{"formula": "Sc3Mg4Al", "sg": "Immm, no. 71", "xc": "DFT-PBEsol", "surface energy of the most stable facet and termination [J/m2]": 0.73, "electron work function for the energetically most favorable surface orientation and termination [eV]": 3.85}